HSE06 + spin-orbit coupling run on PtSeS (space group P3m1, No. 156) finished: undoped Seebeck coefficient (300 K) = -357 μV/K, undoped Seebeck coefficient (600 K) = -215 μV/K, undoped Seebeck coefficient (900 K) = -158 μV/K